Simulation summary

Calculations on Li2CaZrSe4 [P2/m] with r2SCAN yield a m$_e$* of 0.55 m0.
Calculations on Fe5Se4 [I4/m] with r2SCAN yield a calculated bandgap energy of 0.00 eV.
Calculations on TaPtAl [F-43m] (at 300 K) with r2SCAN yield a wavenumber below which modes carry 50% of the heat in a polycrystal with 100 nm grains of 95 cm-1 and a wavenumber below which modes carry 90% of the heat in a polycrystal with 100 nm grains of 152 cm-1.
Calculations on Mg on Li's site in Li4InAsO6 [C2] (site 2b at 0 0.82 0.5, in the growth that favours it most) with r2SCAN with HSE06 band edges yield a formation energy (charge +1, Fermi level at VBM) of -2.66 eV and a formation energy (charge -1, Fermi level at VBM) of 5.39 eV.